Calculated properties

monoclinic ordered Mg2Ta0.5Nb0.5N3 [C2, no. 5] was studied in rVV10, where its formation energy from the elements equals -1.18 eV per atom.